First-principles data

Calculations on tetragonal ScBeSi [P4/nmm] with DFT-r2SCAN yield a cell volume (6 atoms) of 88.50 Å³.
Calculations on Mn3ZnC [Pm-3m] with MACE-MPA-0 (machine-learned potential) yield a cell volume of 57.81 Å³, a number of atoms in the cell of 5 and a volume per atom of 11.56 Å³.
Calculations on cubic TaV [Pm3̄m] with PET-OMAD-S (machine-learned potential) yield a cell volume of 30.62 Å³, a number of formula units Z of 1 and a volume per atom of 15.31 Å³.
With DFT-HSE06, we obtain for YSc3O6 [Ia-3] a cell volume of 1006 Å³ and a number of formula units Z of 8.
With GFN1-xTB (tight binding), we obtain for monoclinic Bi₃SbTe₆ [Pm] a cell volume of 302.9 Å³, a number of atoms in the cell of 10 and a volume per atom of 30.29 Å³.
Calculations on orthorhombic CoRh₂CuAl₈ [Cmmm] with PET-OMat-S (machine-learned potential) yield a cell volume (24 atoms) of 392.2 Å³.
Calculations on orthorhombic CuVSSe [Pmm2] with DFT-PBEsol yield a cell volume (4 atoms) of 77.76 Å³.
With vdW-DF3-opt1, we obtain for monoclinic CrWCu₈ [P2/m] a cell volume of 119.1 Å³, a number of atoms in the cell of 10 and a volume per atom of 11.91 Å³.
Calculations on cubic mercury(I) oxide [Pn3̄m] with PET-MAD-S 1.6 (machine-learned potential) yield a cell volume (6 atoms) of 134.9 Å³.
Calculations on CoPdSi2 [P21] with DFT-PBEsol yield a cell volume of 97.43 Å³ and a number of atoms in the cell of 8.
With r2SCAN+rVV10, we obtain for rhombohedral AlInS₃ [R3c] a cell volume (hexagonal axes, Z = 6) of 580.4 Å³.
With PET-OMAD-S (machine-learned potential), we obtain for cubic Hg₄SeS₃ [P4̄3m] a cell volume of 209.4 Å³ and a number of formula units Z of 1.